DFT results

crystal & space group & functional & result \\
\hline
hexagonal Y2ScMg6 & P6/mmm, No. 191 & DFT-r2SCAN & interband imaginary permittivity ε″ at 3 eV 6.8; interband imaginary permittivity ε″ at 5 eV 5.5 \\
monoclinic RbSc5Te8 & C2/m, No. 12 & r²SCAN+rVV10 & electron effective mass m* 0.77 m₀ \\